Computed values

compound	symmetry	method	remark	result
YScMg2Pd4	R-3m	DFT (r2SCAN)	-	ΔE_hull 20 meV per atom; cohesive energy 4.30 eV per atom; density of states at the Fermi energy 0.51 per eV per atom; band value of the electronic specific heat coefficient 9.60 mJ/(mol K²); ρ 7.04 g/cm^3
Mg2Rh3Sb	Cmmm	DFT (r2SCAN)	-	ΔE_hull 53 meV per atom; cohesive energy 4.30 eV per atom; density of states at the Fermi energy 0.40 per eV per atom; band value of the electronic specific heat coefficient 5.64 mJ/(mol K²); ρ 8.59 g/cm^3; E_form (SOC) -0.578 eV per atom
LaRhPtGe2	P4/nmm	DFT (r2SCAN)	-	ΔE_hull 0.0 meV per atom; cohesive energy 5.59 eV per atom; density of states at the Fermi energy 0.39 per eV per atom; band value of the electronic specific heat coefficient 4.60 mJ/(mol K²); ρ 10.17 g/cm^3; E_form (SOC) -1.023 eV per atom
HfNiRu2B	P4/mmm	DFT (r2SCAN)	-	ΔE_hull 35 meV per atom; cohesive energy 6.49 eV per atom; density of states at the Fermi energy 0.23 per eV per atom; band value of the electronic specific heat coefficient 2.75 mJ/(mol K²); ρ 11.49 g/cm^3; E_form (SOC) -0.527 eV per atom
ScNi2In	P6_3/mmc	DFT (r2SCAN)	-	ΔE_hull 58 meV per atom; cohesive energy 4.34 eV per atom; density of states at the Fermi energy 0.77 per eV per atom; band value of the electronic specific heat coefficient 7.28 mJ/(mol K²); ρ 7.27 g/cm^3
Ba4SnBi4	P4_2/nmc	r2SCAN+rVV10	-	ΔE_hull 41 meV per atom; cohesive energy 3.46 eV per atom; density of states at the Fermi energy 0.08 per eV per atom; band value of the electronic specific heat coefficient 1.71 mJ/(mol K²); ρ 6.47 g/cm^3; E_form (SOC) -0.965 eV per atom
HfTa2Te6	C2/m	r2SCAN+rVV10	-	ΔE_hull 41 meV per atom; cohesive energy 4.84 eV per atom; density of states at the Fermi energy 0.51 per eV per atom; band value of the electronic specific heat coefficient 10.89 mJ/(mol K²); ρ 8.53 g/cm^3; E_form (SOC) -0.568 eV per atom
MgIr4B3	Pmmm	DFT (r2SCAN)	-	ΔE_hull 7 meV per atom; cohesive energy 6.49 eV per atom; density of states at the Fermi energy 0.26 per eV per atom; band value of the electronic specific heat coefficient 4.88 mJ/(mol K²); ρ 14.54 g/cm^3; E_form (SOC) -0.370 eV per atom
Ti5Nb5As6	Amm2	DFT (r2SCAN)	-	ΔE_hull 58 meV per atom; cohesive energy 5.34 eV per atom; density of states at the Fermi energy 0.57 per eV per atom; band value of the electronic specific heat coefficient 21.4 mJ/(mol K²); ρ 7.43 g/cm^3
SrRhZn11	C2/m	DFT (r2SCAN)	-	ΔE_hull 62 meV per atom; cohesive energy 2.02 eV per atom; density of states at the Fermi energy 0.36 per eV per atom; band value of the electronic specific heat coefficient 11.0 mJ/(mol K²); ρ 7.33 g/cm^3
TmPtSn	P-62m	DFT (r2SCAN)	4f levels left out	ΔE_hull 0.0 meV per atom; density of states at the Fermi energy 0.29 per eV per atom; band value of the electronic specific heat coefficient 2.01 mJ/(mol K²); ρ 12.74 g/cm^3; E_form (SOC) -1.174 eV per atom
YNi5Si3	Pnma	DFT (r2SCAN)	-	ΔE_hull 0.0 meV per atom; cohesive energy 5.31 eV per atom; density of states at the Fermi energy 0.44 per eV per atom; band value of the electronic specific heat coefficient 9.36 mJ/(mol K²); ρ 6.73 g/cm^3